DFT results

| Formula | Symmetry | Case | Theory | Remark | Result | measured |
|---|---|---|---|---|---|---|
| monoclinic Ga4NP2As | Pm | - | PET-MAD-S 1.6 (machine-learned potential) | without LO-TO splitting | highest zone-center phonon frequency 538 cm-1 | - |
| monoclinic HfZrSeS5 | Pm | electrons | HSE06 + spin-orbit coupling | - | highest power factor over relaxation time (with a coefficient of at least 100 microvolt per K, 300 K) 11 ×10¹⁰ W/(m K² s) | - |
| monoclinic iron(II) molybdate | C2 | - | r2SCAN+U shifted to the HSE06 gap | - | refractive index at long wavelengths 2.35; electronic permittivity 5.55; refractive index at 589 nm 2.66; birefringence at long wavelengths 0.189; birefringence at 589 nm 0.642; onset of direct absorption at 1 per μm 1.59 eV | - |
| monoclinic AuAlS2 | C2/c | - | r2SCAN+rVV10 | - | calculated least direct gap with spin-orbit coupling 2.96 eV | - |
| orthorhombic Ag2BaSnSe4(001)/tetragonal ZnP2(001) stack | - | - | r2SCAN+rVV10 with HSE06 band edges | - | valence offset (film less substrate) 0.37 eV; conduction offset (film less substrate) -0.88 eV | - |
| double perovskite Ca2AlTaO6 | - | - | hybrid DFT (HSE06) | - | calculated band gap 5.87 eV | - |
| rhombohedral TiTa3Fe8 | R3m | - | DFT (r2SCAN) | - | plasma frequency 3.29 eV; rms Fermi velocity 2.55 ×10⁵ m/s; resistivity times mean free path 12.8 ×10⁻¹⁶ Ω m²; lowest plasma frequency 2.92 eV; highest plasma frequency 3.46 eV; resistivity times mean free path along best axis 11.3 ×10⁻¹⁶ Ω m² | - |
| tetragonal silver thiogallate | - | - | revPBE | the highest of several in any direction | LO phonon at Γ 357 cm⁻¹ | - |
| monoclinic SrY2PtO6 | P2_1/c | - | DFT (r2SCAN) | - | hole mass (at 3° from a) 1.5 m_e; hole mass (along b) 4.5 m_e; hole mass (at 3° from the normal to the ab plane) 7.7 m_e | - |
| orthorhombic RbLi(NH2)2 | Pnma | - | r2SCAN+rVV10 | - | field gradient Vzz (Rb) 1.15 ×10²¹ V/m²; field gradient's asymmetry (Rb) 0.78; quadrupole coupling size (Rb) 3.72 MHz; highest NQR line (Rb) 2.04 MHz; field gradient Vzz (Li) -0.086 ×10²¹ V/m²; field gradient's asymmetry (Li) 0.35 | - |
| CaF2 | Fm-3m | Y on Ca's site next to Y on Ca's site | PBE0 | the host may rearrange around Y_Ca–Y_Ca(0); the host may rearrange around Y_Ca–Y_Ca(-1) | transition level above valence band (0/-1) 9.12 eV | - |
| monoclinic Ca3Si8P14 | P2_1/c | silicon vacancy (VSi), 4e (0.08, 0.19, 0.46) | hybrid DFT (HSE06) | further charges may be stable | transition level above valence band (+1/0) 0.05 eV; transition level below conduction band (+1/0) 1.47 eV | - |
| hexagonal V4AuSiC2 | P-6m2 | - | DFT (r2SCAN) | - | plasma frequency 3.49 eV; rms Fermi velocity 3.06 ×10⁵ m/s; resistivity times mean free path 13.4 ×10⁻¹⁶ Ω m²; lowest plasma frequency 3.19 eV; highest plasma frequency 3.64 eV; resistivity times mean free path along best axis 12.1 ×10⁻¹⁶ Ω m² | - |
| monoclinic HfZrO4(001) [ferroelectric hafnia (100)]/tetragonal ZrO2(001) | - | - | r2SCAN+rVV10 | - | work of separation 3.49 J/m²; shortest distance across 2.13 Å; interface dipole 0.167 eV | - |
| trigonal WMo3Te2Se6 | P3m1 | T/K = 600 | r2SCAN+rVV10 | - | median free path (heat carriers) 55 nm; median speed (heat carriers) 2.6 km/s; median lifetime (heat carriers) 17 ps | - |
| I41/a BaAu2O4(110) on P63/mmc WSe2(0001) | - | - | r2SCAN+rVV10 with HSE06 band edges | - | valence offset (film less substrate) -0.280 eV; conduction offset (film less substrate) 1.31 eV | - |
| hexagonal Bi2Si3O9 | P6_3/m | aluminum on the silicon site (AlSi), growth conditions most conducive to defect formation | r2SCAN with HSE06 band edges | further charges may be stable | formation energy with Fermi level at valence band top (charge +1) 2.46 eV; formation energy with Fermi level at valence band top (charge 0) 1.72 eV; formation energy with Fermi level at valence band top (charge -1) 2.73 eV | - |
| BiI3 | P-31m | interstitial Cu | hybrid DFT (HSE06) | - | transition level above valence band (+2/+1) 0.46 eV; transition level below conduction band (+2/+1) 2.42 eV; transition level above valence band (+1/0) 2.38 eV; transition level below conduction band (+1/0) 0.50 eV; transition level above valence band (0/-1) 2.54 eV; transition level below conduction band (0/-1) 0.34 eV | - |
| orthorhombic MgAlBO4 | Pnma | - | r2SCAN+rVV10 | - | density 3.48 g/cm³; energy above competing phases -16 meV/atom; cohesive energy 6.40 eV/atom | density 3.48 g/cm³ (sinhalite, specific gravity) |
| C6H12N2O6P2Zn2 | P21/c | - | r2SCAN+rVV10 | - | formation energy -0.77 eV/atom | - |
| MgGa6Al | P4/mmm | - | DFT (r2SCAN) | - | field gradient Vzz (Mg) 0.49 ×10²¹ V/m²; field gradient's asymmetry (Mg) 0.00; quadrupole coupling size (Mg) 2.35 MHz; highest NQR line (Mg) 0.705 MHz; field gradient Vzz (Al) -0.81 ×10²¹ V/m²; field gradient's asymmetry (Al) 0.00 | - |
| monoclinic C10H6O6 | C2/c | under 0.5 GPa pressure | PET-OMAD-S+D3(BJ) (machine-learned potential) | - | lowest optical phonon at the zone centre (negative if imaginary) 58.98 cm⁻¹ | - |
| rhombohedral As2Se2S | R-3m | (0001) surface plane, Se-terminated, with As beneath | r2SCAN+rVV10 | - | cleavage energy 21.3 meV/Å²; tensile surface stress averaged over directions 0.2 N/m | - |
| orthorhombic Tl3AsS4 | Pnma | r2SCAN+rVV10 optimized structure | r2SCANh | - | calculated least direct gap 2.28 eV | band gap 1.8 eV |
| rhombohedral cadmium phosphorus triselenide | R-3 | T/K = 300 | r2SCAN+rVV10 | - | frequency below which heat is carried in 100 nm grains (50%) 38 cm-1; frequency below which heat is carried in 100 nm grains (90%) 106 cm-1 | - |
| monoclinic LiSmP4O12 | C2/c | - | DFT (r2SCAN) | - | field gradient Vzz (Li) -0.146 ×10²¹ V/m²; field gradient's asymmetry (Li) 0.30; quadrupole coupling size (Li) 0.141 MHz; highest NQR line (Li) 0.071 MHz | - |
| trigonal Cs3Ta2BiO9 | P-3m1 | - | DFT (r2SCAN) | - | calculated band gap 0.76 eV | - |
| triclinic LaMo6Se4S4 | P1 | - | DFT (r2SCAN) | - | electrons per atom (filled shells, La 5d) 1.7; electrons per atom (filled shells, La 4f) 0.2; band centre from the Fermi level (filled shells, La 4f) -2.19 eV; electrons per atom (filled shells, Mo 4d) 5.2; band centre from the Fermi level (filled shells, Mo 4d) -2.52 eV; electrons per atom (filled shells, Se 4p) 4.4 | - |
| tetragonal Sr2SeH2 | I4/mmm | +2.25% shear, axes [110] and [001] | DFT (r2SCAN) | - | lowest optical phonon at the zone centre (negative if imaginary) 94.03 cm⁻¹; mean electronic relative permittivity 4.556; long-wavelength refractive index (mean over directions) 2.134 | - |
| monoclinic Na2MgZrS4 | P2/m | keeping the Na2MgZrSe4 lattice | hybrid DFT (HSE06) | - | calculated band gap 2.27 eV | - |
| tetragonal Lu2BiO2 | I4/mmm | - | DFT (r2SCAN) | - | calculated band gap with spin-orbit coupling 0.00 eV | band gap 0 eV (ThCr2Si2 type, a metal, no gap) |
| Pd6CuAl2 | Fmmm | (001) surface, 18.2 Å film | r2SCAN+D3(BJ) | - | work function 4.81 eV | - |